DFT results

compound; space group; method; remark; result
LaNiO3; C2/c, no. 15; r2SCAN; doubtful; "unit cell volume (20 atoms) 225.2 Å³; volume per atom 11.26 Å³"
SrEu(CO3)2; Pm, no. 6; r2SCAN+rVV10; -; unit cell volume (10 atoms) 129.3 Å³
BaZnOS; P63mc; HSE06; -; volume of the unit cell (Z = 2) 172.7 Å³
3R-CaSi2; R-3m; vdW-DF; -; "volume of the conventional unit cell (hexagonal axes, 9 atoms) 209.7 Å³; volume per atom 23.30 Å³"
Sn6Nb5Se16; C2, no. 5; r2SCAN+rVV10; -; "volume of the unit cell 1306 Å³; number of atoms in the cell 54"
CsRbCuAuCl6; I-4m2, no. 119; MACE-MPA-0 (machine-learned potential); -; volume of the unit cell (20 atoms) 592.3 Å³
NbVN2; P3m1; PET-OMat-S (machine-learned potential); -; "unit cell volume (4 atoms) 48.73 Å³; volume per atom 12.18 Å³"
CuCr5S8; Cm; r2SCAN; -; "cell volume 474.6 Å³; number of atoms in the cell 28"